compound & space group & case & method & V/N [A^3/atom] \\
\hline
AlB2-type niobium diboride & P6/mmm & [0001] axis strained uniaxially by -1% & r²SCAN & 9.2 \\
monoclinic U$_3$ON$_2$ & C2/m & - & r²SCAN & 14.7 \\
tetragonal Sn$_3$STe$_2$ & I4/mmm & - & PBE & 30.2 \\
rhombohedral Cs$_4$P$_2$O$_7$ & R3m & - & r²SCAN & 22.2 \\